Simulation summary

vdW-DF-C09 gives Pt3CuSn6 (space group R-3m) a DOS within ~0.2 eV of EF of 0.349 states/eV per atom.